Simulation summary

Within r2SCAN, TbNbO4 (C2/c) is found to have an isochoric specific heat at 298 K of 0.360 J/(g K).